DFT results

DFT-r2SCAN predicts that the 119Sn nuclear gamma resonance (NGR) spectrum of BaPdAgSn2 (P4/nmm, No. 129) has an average isomer shift relative to CaSnO3 or SnO2 of 2.01 mm/s.

DFT-r2SCAN gives the 119Sn nuclear gamma resonance (NGR) spectrum of InSn3 (I4/mmm, No. 139) an average isomer shift relative to CaSnO3 or SnO2 of 2.91 mm/s.

DFT-r2SCAN predicts that the 119Sn Mössbauer spectrum of Ca4TiSn3Si4O20 (P-1) has an average isomer shift relative to CaSnO3 or SnO2 of -0.01 mm/s.

DFT-r2SCAN gives the 119Sn nuclear gamma resonance (NGR) spectrum of Ca3Pd2Sn4 (C2/m, No. 12) an average isomer shift relative to CaSnO3 or SnO2 of 2.01 mm/s.

r2SCAN+rVV10 predicts that the 119Sn nuclear gamma resonance (NGR) spectrum of SrSn2S4 (Pnma, No. 62) has an average isomer shift relative to CaSnO3 or SnO2 of 2.69 mm/s.

DFT-r2SCAN gives the 119Sn Mössbauer spectrum of Sr7Al4Sn9 (Fmm2) an average isomer shift relative to CaSnO3 or SnO2 of 2.04 mm/s.